Simulation summary

At the HSE06 level, monoclinic Dy2ZnTiO6 [Pm] (remark: 4f levels left out) shows a calculated direct gap Eg^dir of 5.03 eV and a calculated Eg^SOC of 4.94 eV.

According to HSE06, Cs2PbCuF6 [Fm-3m] has a calculated direct gap Eg^dir of 3.33 eV and a calculated Eg^SOC of 3.10 eV.